Calculated properties

| formula | symmetry | method | result |
|---|---|---|---|
| Sm$_{3}$BCN$_{4}$ | Imm2 | r2SCAN | unit cell volume 226.1 Å³; number of atoms in the cell 18 |
| Sr$_{2}$Pb$_{2}$CuFeO$_{6}$ | Pnc2 | r2SCAN+U | unit cell volume (Z = 2) 372.7 Å³; volume per atom 15.53 Å³ |
| Ti$_{3}$AlB$_{4}$ | P6$_{3}$/mmc | r2SCAN | unit cell volume 171.2 Å³; number of formula units Z 2 |
| Ba$_{2}$ZnS$_{3}$ | Pnma | r2SCAN | unit cell volume (24 atoms) 645.6 Å³ |
| ZnCu2WO4 | P4/mmm | vdW-DF-C09 | unit cell volume (8 atoms) 80.87 Å³; volume per atom 10.11 Å³ |
| hexagonal zinc telluride | P6$_{3}$mc | TPSS | unit cell volume (Z = 2) 116.3 Å³ |
| Rb$_{3}$TaO$_{4}$ | Pnma | r2SCAN | unit cell volume 696.6 Å³; number of formula units Z 4 |
| AlB2-type MgB2 | P6/mmm | r2SCAN | unit cell volume 28.62 Å³; number of formula units Z 1; volume per atom 9.540 Å³ |
| K$_{3}$ReO$_{5}$ | P3$_{1}$21 | r2SCAN | unit cell volume (Z = 3) 466.0 Å³; volume per atom 17.26 Å³ |
| rock-salt zinc(II) oxide | Fm-3m | LDA | unit cell volume (Z = 4) 74.54 Å³ |
| Cd$_{3}$ZnS$_{4}$ | Pm | PBEsol | unit cell volume 372.8 Å³; number of formula units Z 2 |
| Li3Au | Fm-3m | PBE | unit cell volume (16 atoms) 248.9 Å³; volume per atom 15.56 Å³ |
| SnHfO$_{4}$ | Pmmm | PBEsol | unit cell volume 148.2 Å³; number of formula units Z 2 |
| Pb$_{3}$Ge$_{10}$Te$_{10}$S$_{3}$ | R3 | r2SCAN+rVV10 | unit cell volume (hexagonal axes) 2156 Å³; number of atoms in the cell 78; volume per atom 27.64 Å³ |
| Cd$_{5}$SeS$_{4}$ | R3m | r2SCAN+rVV10 | unit cell volume (hexagonal axes) 770.1 Å³; number of formula units Z 3 |
| Zr$_{4}$PtGa$_{3}$ | P4/mmm | HSE06 | unit cell volume 147.6 Å³; number of atoms in the cell 8; volume per atom 18.45 Å³ |